Calculated properties

NaBiSeS in No. 12 by r2SCAN+rVV10 → volume of the conventional unit cell 401.6 Å³, number of atoms in the cell 16
MgCd<sub>3</sub>Te<sub>4</sub> in No. 160 by vdW-DF-C09 → unit cell volume (hexagonal axes) 825.4 Å³, number of atoms in the cell 24
palladium ditelluride in No. 164 by r²SCAN → cell volume V 75.18 Å³, number of atoms in the cell 3
Hf<sub>3</sub>Tl in No. 139 by r²SCAN → cell volume V 174.6 Å³, number of atoms in the cell 8
InB<sub>2</sub>N<sub>3</sub> in No. 156 by DFT-LDA → cell volume 50.78 Å³, number of atoms in the cell 6
TaMo<sub>3</sub>C<sub>4</sub> in No. 221 by MACE-MPA-0 (machine-learned potential) → unit cell volume (8 atoms) 85.43 Å³
Co<sub>3</sub>FeSe<sub>4</sub>S<sub>4</sub> in No. 12 by rVV10 → unit cell volume 419.6 Å³, number of atoms in the cell 24
LiNiO2 in C2/m by r2SCAN+U+rVV10 → conventional cell volume 66.16 Å³, number of atoms in the cell 8
H<sub>3</sub>SBr in No. 160 by r2SCAN+D3(BJ) (remark: doubtful: it relaxed to a cell whose proportions differ from the given one's by over 8%) → unit-cell volume (hexagonal axes, Z = 3) 224.5 Å³
Cd<sub>2</sub>SSe in No. 166 by CHGNet 0.3.0 (machine-learned potential) → volume of the unit cell (hexagonal axes) 269.3 Å³, number of formula units Z 3
alpha-KHF2 in I4/mcm by MACE-MPA-0 (a learned potential that was trained on PBE), at its own relaxed structure and not DFT's → unit cell volume (16 atoms) 231.0 Å³
HfVTa4Nb4 in P-1 by optPBE-vdW → conventional cell volume 182.0 Å³, number of atoms in the cell 10, volume per atom 18.20 Å³
face-centered cubic platinum by GGA-PBE → cell volume (4 atoms) 62.50 Å³, volume per atom 15.62 Å³
Cu<sub>2</sub>CdSiSe<sub>4</sub> in No. 121 by SevenNet-0 (machine-learned potential) → volume of the conventional unit cell (16 atoms) 369.1 Å³
MgYAu<sub>2</sub>Ga<sub>2</sub> in No. 164 by HSE → conventional cell volume (6 atoms) 116.5 Å³, volume per atom 19.41 Å³
Pb2Sn2Se3Te in Pmm2 by BEEF-vdW → volume of the unit cell (8 atoms) 253.7 Å³
MgZnTe<sub>2</sub> in No. 156 by GGA-PBE → unit cell volume 255.9 Å³, number of formula units Z 2
tungsten triselenide in No. 129 by optB88-vdW (remark: doubtful: it relaxed to a cell whose proportions differ from the given one's by over 8%) → cell volume 277.6 Å³, number of formula units Z 2
La3Si2 in P4/mbm by GGA-PBE → volume of the unit cell 279.2 Å³, number of atoms in the cell 10, volume per atom 27.92 Å³
LaCu3Se3 in P-31m by HSE → volume of the conventional unit cell (14 atoms) 301.6 Å³
As<sub>3</sub>N<sub>5</sub> in No. 44 by r2SCAN+rVV10 → volume of the unit cell 178.6 Å³, number of atoms in the cell 16
HfPd<sub>2</sub>Cu in No. 123 by PET-OMAD-S (machine-learned potential) → unit cell volume (Z = 1) 60.31 Å³
Zr2AgAuHg4 in Amm2 by HSE → unit cell volume 324.4 Å³, number of formula units Z 2
sodium aurate in No. 12 by MACE-MPA-0 (machine-learned potential) → cell volume (Z = 2) 114.2 Å³, volume per atom 14.28 Å³
Tl<sub>2</sub>Pb<sub>5</sub>F<sub>12</sub> in No. 139 by r2SCAN+rVV10 → volume of the conventional unit cell 684.0 Å³, number of formula units Z 2, volume per atom 18.00 Å³
Sc<sub>4</sub>RuAu<sub>2</sub>Ga in No. 166 by r²SCAN → volume of the unit cell (hexagonal axes) 443.2 Å³, number of formula units Z 3
BaMgAg<sub>2</sub> in No. 166 by BEEF-vdW → unit cell volume (hexagonal axes) 355.9 Å³, number of formula units Z 3, volume per atom 29.66 Å³
FeNi<sub>2</sub>Al<sub>3</sub> in No. 123 by PET-OMat-S (machine-learned potential) → unit cell volume (6 atoms) 71.46 Å³
InAlP<sub>2</sub> in No. 115 by GGA-PBEsol → cell volume 91.00 Å³, number of atoms in the cell 4, volume per atom 22.75 Å³
C<sub>4</sub>H<sub>5</sub>CuN<sub>2</sub>S<sub>3</sub> in No. 14 by r2SCAN+rVV10 → unit cell volume 732.0 Å³, number of atoms in the cell 60
P2-type sodium cobalt oxide by HSE → volume of the conventional unit cell 74.61 Å³, number of atoms in the cell 8
ScZrRhZn in No. 216 by r²SCAN → volume of the conventional unit cell (16 atoms) 285.0 Å³